With DFT-r2SCAN, we obtain for tetragonal ZrTiPt₂Si₂ in P-4m2 (-2.4% biaxial strain in the (100) plane, other dimensions held) (remark: without LO-TO splitting) a highest optical phonon frequency at Γ of 388 cm-1. Calculations on rhombohedral PbFe₃(PO₄)(SO₄)(OH)₆ in R3m with r2SCAN+U (remark: without LO-TO splitting) yield a highest optical phonon frequency at Γ of 3540 cm-1. With r2SCANh, we obtain for SrTa2O6 in P-31m (remark: without LO-TO splitting) a highest optical phonon frequency at Γ of 780 cm-1. With DFT-HSE06, we obtain for rhombohedral Li₄RaSb₂ in R-3m (-1% biaxial strain in the (0001) plane) (remark: without LO-TO splitting) a highest optical phonon frequency at Γ of 375 cm-1. With DFT-r2SCAN, we obtain for clinopyroxene ZnSiO₃ in C2/c (remark: without LO-TO splitting) a highest optical phonon frequency at Γ of 1066 cm-1. Calculations on monoclinic K₂ZrCu₂S₄ in C2/m with PET-OMat-S (machine-learned potential) (remark: without LO-TO splitting) yield a highest optical phonon frequency at Γ of 318 cm-1. Calculations on rhombohedral La₂OCl in R-3m with DFT-HSE06 (remark: without LO-TO splitting) yield a highest optical phonon frequency at Γ of 329 cm-1. Calculations on monoclinic NbOClBr₂ in C2 (-0.8% uniaxial strain along [100]) with r2SCAN+D3(BJ) (remark: without LO-TO splitting) yield a highest optical phonon frequency at Γ of 652 cm-1. Calculations on monoclinic K₂SiSe₃ in C2/m with r2SCAN+rVV10 (remark: has imaginary modes; without LO-TO splitting) yield a highest optical phonon frequency at Γ of 474 cm-1. Calculations on orthorhombic BaErCuSe₃ in Cmcm with r2SCAN+rVV10 (remark: without LO-TO splitting) yield a highest optical phonon frequency at Γ of 197 cm-1. Calculations on HfIr2Ga in I4/mmm (-2.4% biaxial strain in the (001) plane) with DFT-HSE06 (remark: without LO-TO splitting) yield a highest optical phonon frequency at Γ of 217 cm-1. With rVV10, we obtain for trigonal ZrSnPtS₆ in P3m1 (remark: without LO-TO splitting) a highest optical phonon frequency at Γ of 339 cm-1. Calculations on orthorhombic BaPdSb₂ in Cmcm with PET-MAD-S 1.6 (machine-learned potential) (remark: without LO-TO splitting) yield a highest optical phonon frequency at Γ of 161 cm-1. Calculations on monoclinic Mg₂CdZnO₄ in Cm (+1% biaxial strain in the (001) plane) with DFT-PBEsol (remark: without LO-TO splitting) yield a highest optical phonon frequency at Γ of 548 cm-1. Calculations on monoclinic Ag₂MgSnSe₂Te₂ in C2 with DFT-PBEsol (remark: without LO-TO splitting) yield a highest optical phonon frequency at Γ of 269 cm-1. With PBEsol+U, we obtain for orthorhombic MgVO₃ in Cmcm (remark: without LO-TO splitting) a highest optical phonon frequency at Γ of 980 cm-1. Calculations on hexagonal Ti₆InSn in P-6m2 with DFT (LDA) (remark: without LO-TO splitting) yield a highest optical phonon frequency at Γ of 273 cm-1. With DFT-PBEsol, we obtain for tetragonal TiCu₃Al₂ in P4/mmm (remark: without LO-TO splitting) a highest optical phonon frequency at Γ of 297 cm-1. Calculations on Rb4YbI6 in R-3c with r2SCAN+rVV10 (remark: without LO-TO splitting) yield a highest optical phonon frequency at Γ of 111 cm-1. Calculations on orthorhombic P₄Se₃ in Pnma (on the lattice of As4Se3) with PET-OMat-S+D3(BJ) (machine-learned potential) (remark: without LO-TO splitting) yield a highest optical phonon frequency at Γ of 471 cm-1. Calculations on trigonal YTiAu₂Ge₂ in P3m1 with MACE-MPA-0 (machine-learned potential) (remark: without LO-TO splitting) yield a highest optical phonon frequency at Γ of 207 cm-1. Calculations on Be6CdHgTe8 in F-43m with MACE-MPA-0 (machine-learned potential) (remark: without LO-TO splitting) yield a highest optical phonon frequency at Γ of 485 cm-1. With SevenNet-0 (machine-learned potential), we obtain for orthorhombic Co₂WSi₆ in C222 (remark: without LO-TO splitting) a highest optical phonon frequency at Γ of 444 cm-1. Calculations on monoclinic Na₂SiN₂ in C2/m with GAM (remark: without LO-TO splitting) yield a highest optical phonon frequency at Γ of 1246 cm-1.